Calculated properties

r²SCAN+rVV10 run on EuCuScTe3 [Cmcm, No. 63] finished: minimum copper–tellurium bond distance d_min = 2.60 Å, minimum scandium–tellurium bond distance d_min = 2.93 Å, minimum europium–tellurium bond distance d_min = 3.27 Å
r2SCAN meta-GGA run on ordered CaZnSi0.5Ge0.5 [C2/m, No. 12] finished: ΔHf = -0.6 eV/atom
PET-MAD-S 1.6 (machine-learned potential) run on B4 MgSe, (0001)-plane biaxial strain: +2% finished: energy relative to the unstrained structure = 5.191 meV/atom, avg. in-plane stress (+ = tension) = 1.522 GPa
HSE06 + SOC run on CaTe3O8 [C2/c], holes finished: Seebeck coefficient at 300 K and a carrier concentration of 1e+18 cm⁻³ = 683 μV/K, Seebeck coefficient at 300 K and a carrier concentration of 1e+19 cm⁻³ = 485 μV/K, Seebeck coefficient at 300 K and a carrier concentration of 1e+20 cm⁻³ = 287 μV/K, Seebeck coefficient at 300 K and a carrier concentration of 1e+21 cm⁻³ = 92 μV/K
r²SCAN+rVV10 with HSE06 band edges run on RbDyS2 [R-3m, No. 166], Rb(Dy) (remark: further charges may be stable) finished: ZPL (e⁻ capture at q = -1) = 2.17 eV, Franck–Condon shift for electron capture at charge -1 = 0.53 eV, mean energy of the phonons coupled to electron capture by a center of charge -1 = 21 meV, lower bound to the Huang-Rhys S factor for electron capture at a centre in charge state -1 = 24.9, classical electron capture barrier for charge state -1 = 1.25 eV, emission peak energy for radiative electron capture in charge state -1 = 1.64 eV
r²SCAN+rVV10 run on Fr2S3 [Cmc21, No. 36] finished: Bader volume averaged over Fr sites = 41.9 Å^3, Bader volume averaged over S sites = 30.5 Å^3
r2SCAN meta-GGA run on Zr6IrCu5 [Cmmm, No. 65] finished: ħω_p = 3.37 eV, vF,rms = 3.00 ×10⁵ m/s, product of resistivity and mean free path = 14.2 ×10⁻¹⁶ Ω m², minimum plasma frequency = 3.36 eV, max. plasma freq. = 3.40 eV, ρλ product along the best axis = 14.2 ×10⁻¹⁶ Ω m²
r²SCAN+rVV10 run on P4/nmm InBi(001)/P42/mnm RuO2(110) finished: W_sep = 1.21 J/m^2, minimum distance across the interface d_min = 2.07 Å, contact potential across the interface = -0.96 eV
r2SCAN meta-GGA run on Ag3Os on amorphous HfO2 (remark: a learned potential made the glass) finished: Φm of the separated electrode = 4.150 eV, unrelaxed work of adhesion = 0.558 J/m^2
GGA-PBEsol run on GePbN2O [Cm, No. 8] finished: CBM effective mass = 0.30 m₀
r2SCAN meta-GGA run on Ni6CuAl5 [Immm, No. 71] finished: bulk modulus B = 179 GPa
r2SCAN meta-GGA run on Ni4Pd5Cu [P4/mmm, No. 123] finished: ρλ figure of merit along the worst transport axis = 13.2 ×10⁻¹⁶ Ω m², transport spin polarization = 48 %